Calculated properties

## tetragonal CoMn (No. 123)
HSE06 hybrid DFT results
remark: doubtful
unit cell volume (2 atoms): 27.65 Å³

## tetragonal BaCrSb2 (No. 139)
DFT (PBEsol) results
conventional cell volume (Z = 4): 456.1 Å³